Simulation summary

| crystal | space group | method | result | measured |
|---|---|---|---|---|
| ScVCl$_{6}$ | P-31c, trigonal | r²SCAN | rigidity modulus 6 GPa; modulus of elasticity in tension 16 GPa | - |
| K$_{4}$CdCl$_{6}$ | R-3c, rhombohedral | r2SCAN+rVV10 | rigidity modulus 12.0 GPa; modulus of elasticity in tension 30.3 GPa; lateral contraction ratio ν 0.27; mass density 2.61 g/cm³; bulk modulus −V(∂P/∂V) 21.5 GPa; universal anisotropy index A^U 0.16 | density = 2.655 g/cm³ (single crystal, 293 K, flotation) |
| Ba$_{3}$NiON$_{2}$ | P4/mmm, tetragonal | r²SCAN | rigidity modulus 30.2 GPa; modulus of elasticity in tension 78.8 GPa; lateral contraction ratio ν 0.31; mass density 5.71 g/cm³; bulk modulus −V(∂P/∂V) 67.1 GPa; universal anisotropy index A^U 0.51 | - |
| Rb2ScF5 | C2/m | r²SCAN | rigidity modulus 19.3 GPa; modulus of elasticity in tension 48.8 GPa; lateral contraction ratio ν 0.26; mass density 3.73 g/cm³; bulk modulus −V(∂P/∂V) 33.6 GPa; universal anisotropy index A^U 0.14 | - |
| CaAuP | P6$_{3}$/mmc, hexagonal | r²SCAN | rigidity modulus 39 GPa; modulus of elasticity in tension 101 GPa | - |
| Sr$_{4}$GeSi | R-3m, rhombohedral | r²SCAN | rigidity modulus 19.5 GPa; modulus of elasticity in tension 48.2 GPa; lateral contraction ratio ν 0.24; mass density 3.36 g/cm³; bulk modulus −V(∂P/∂V) 30.5 GPa; universal anisotropy index A^U 0.57 | - |
| YBiSe3 | R3m | r2SCAN+rVV10 | rigidity modulus 20.5 GPa; modulus of elasticity in tension 51.3 GPa; lateral contraction ratio ν 0.25; mass density 6.22 g/cm³; bulk modulus −V(∂P/∂V) 32.3 GPa; universal anisotropy index A^U 1.2 | - |
| Pd$_{6}$AuSb | P-6m2, hexagonal | r²SCAN | rigidity modulus 35.5 GPa; modulus of elasticity in tension 99.6 GPa; lateral contraction ratio ν 0.40; mass density 12.5 g/cm³; bulk modulus −V(∂P/∂V) 170 GPa; universal anisotropy index A^U 0.59 | - |
| In(NH$_{3}$)(NH$_{2}$)F$_{2}$ | P2$_{1}$/c, monoclinic | r2SCAN+rVV10 | rigidity modulus 17.0 GPa; modulus of elasticity in tension 45.1 GPa; lateral contraction ratio ν 0.33; mass density 3.52 g/cm³; bulk modulus −V(∂P/∂V) 41.3 GPa; universal anisotropy index A^U 0.80 | - |
| Y$_{2}$GaAl$_{5}$ | Amm2, orthorhombic | r²SCAN | rigidity modulus 44 GPa; modulus of elasticity in tension 111 GPa | - |
| CaHf$_{3}$N$_{4}$ | P6$_{3}$/mmc, hexagonal | r²SCAN | rigidity modulus 152 GPa; modulus of elasticity in tension 371 GPa | - |
| VPd$_{2}$ | C2/c, monoclinic | r²SCAN | rigidity modulus 63 GPa; modulus of elasticity in tension 169 GPa | - |
| ScCuIn$_{5}$ | P4/mmm, tetragonal | r²SCAN | rigidity modulus 17.7 GPa; modulus of elasticity in tension 48.9 GPa; lateral contraction ratio ν 0.38; mass density 7.34 g/cm³; bulk modulus −V(∂P/∂V) 65.9 GPa; universal anisotropy index A^U 0.86 | - |
| TiNiPdAl | F-43m, cubic | r²SCAN | rigidity modulus 44.5 GPa; modulus of elasticity in tension 123 GPa; lateral contraction ratio ν 0.38; mass density 7.21 g/cm³; bulk modulus −V(∂P/∂V) 174 GPa; universal anisotropy index A^U 1.8 | - |
| Y$_{3}$Zn$_{3}$Al$_{2}$ | Cmcm, orthorhombic | r²SCAN | rigidity modulus 41.6 GPa; modulus of elasticity in tension 105 GPa; lateral contraction ratio ν 0.26; mass density 5.06 g/cm³; bulk modulus −V(∂P/∂V) 73.3 GPa; universal anisotropy index A^U 1.1 | - |
| C$_{11}$H$_{12}$N$_{2}$OS | P-1, triclinic | r2SCAN+rVV10 | rigidity modulus 6.4 GPa; modulus of elasticity in tension 16.5 GPa; lateral contraction ratio ν 0.29; mass density 1.49 g/cm³; bulk modulus −V(∂P/∂V) 12.3 GPa; universal anisotropy index A^U 3.2 | - |
| CaLa$_{3}$Ru | Pm-3m, cubic | r²SCAN | rigidity modulus 16.6 GPa; modulus of elasticity in tension 43.5 GPa; lateral contraction ratio ν 0.32; mass density 5.12 g/cm³; bulk modulus −V(∂P/∂V) 39.3 GPa; universal anisotropy index A^U 0.01 | - |
| Dy$_{5}$S$_{7}$ | C2/m, monoclinic | r2SCAN+rVV10 | rigidity modulus 44 GPa; modulus of elasticity in tension 113 GPa | - |
| Cu$_{6}$AuSi$_{2}$ | C2/m, monoclinic | r²SCAN | rigidity modulus 43.4 GPa; modulus of elasticity in tension 118 GPa; lateral contraction ratio ν 0.36; mass density 9.01 g/cm³; bulk modulus −V(∂P/∂V) 136 GPa; universal anisotropy index A^U 1.4 | - |
| RbPO$_{2}$NH | R-3, rhombohedral | r²SCAN | rigidity modulus 17 GPa; modulus of elasticity in tension 44 GPa | - |
| InSbO$_{4}$ | I4$_{1}$md, tetragonal | r²SCAN | rigidity modulus 75 GPa; modulus of elasticity in tension 198 GPa | - |
| LiSc$_{3}$Te$_{4}$ | I4/mmm, tetragonal | r2SCAN+rVV10 | rigidity modulus 37 GPa; modulus of elasticity in tension 92 GPa | - |
| RbHC$_{4}$O$_{4}$Cl$_{6}$ | C2/c, monoclinic | r2SCAN+rVV10 | rigidity modulus 6.7 GPa; modulus of elasticity in tension 17.4 GPa; lateral contraction ratio ν 0.30; mass density 2.37 g/cm³; bulk modulus −V(∂P/∂V) 14.2 GPa; universal anisotropy index A^U 1.6 | - |
| ThMo2O8 | P212121 | r²SCAN | rigidity modulus 25 GPa; modulus of elasticity in tension 62 GPa | - |